With r2SCAN+rVV10 with HSE06 band edges, we obtain for a Si_Ga center in ordered GaSb0.25As0.75 in #215 (Δμ at the growth limit of lowest defect ΔHf) a formation energy at the VBM for charge state +1 of 0.11 eV and a formation energy at the VBM for charge state 0 of 0.94 eV. With r2SCAN+rVV10, we obtain for NbP(001)/Ca4As2O(001) a shortest nearest-neighbour distance across the interface of 3.03 Å and an interface dipole Δ of 2.61 eV. With r2SCAN+U, we obtain for perovskite RbMnF3 in Pm-3m an electron effective mass of 0.49 m0. Calculations on electrons as charge carriers in YAgO2 in #194 with r2SCAN+SOC yield a thermopower at 300 K for a doping level of 1e+18 cm⁻³ of -446 μV K⁻¹, a thermopower at 300 K for a doping level of 1e+19 cm⁻³ of -253 μV K⁻¹ and a thermopower at 300 K for a doping level of 1e+20 cm⁻³ of -93 μV K⁻¹. Calculations on a Ta_Mo (q = 0) center in Ta2Mo in #139 (27-atom host supercell, Ta-rich regime) with DFT-PBEsol yield a ΔEf of 0.2 eV. Calculations on BaSi2 in P4332 (-2.4% biaxial strain in the (001) plane) with PBEsol+D3(BJ)-ATM+SOC yield a lowest ω_opt(Γ) (< 0 if imaginary) of 61.54 1/cm. With DFT-r2SCAN, we obtain for KHC3O2 in #14 (at T = 300 K) a 3rd-order/2nd-order force ratio in percent for thermal displacements with classical statistics of 13. With r2SCAN shifted to the HSE06 gap, we obtain for KCoIO6 in P312 a direct absorption onset at α = 1 μm⁻¹ of 3.12 eV, a computed onset–gap separation (E_onset − E_gap) of 0.01 eV, a direct absorption onset at α = 10 μm⁻¹ of 3.47 eV, a direct-transition absorption coefficient α(589 nm) of 0.00 per μm and a photovoltaic efficiency limit of a 0.5 μm film from direct optical transitions of 3.1 %.